Formula; Space group; Method; Result
POFCl2; P21/c; r²SCAN+D3(BJ); volume of the unit cell (20 atoms) 421.8 Å³
MgZn3O4; P3m1; DFT (LDA); volume of the unit cell (8 atoms) 92.62 Å³
PtNiSn₂; P-3m1; optB86b-vdW; volume of the unit cell (4 atoms) 75.05 Å³
bcc Mo; -; RPBE; volume of the unit cell (2 atoms) 32.00 Å³
NbPt₆Sn; P4/mmm; r²SCAN+SOC; "volume of the unit cell 128.1 Å³; number of atoms in the cell 8"
Zn₄Ag₄Ge; I4/mmm; DFT-PBEsol; "volume of the unit cell 280.9 Å³; number of atoms in the cell 18; volume per atom 15.60 Å³"
Pb₆SnS₇; R-3; DFT-PBE; volume of the unit cell (hexagonal axes, Z = 3) 1145 Å³
PtNi5; Pmmm; DFT-PBE; volume of the unit cell (Z = 1) 70.82 Å³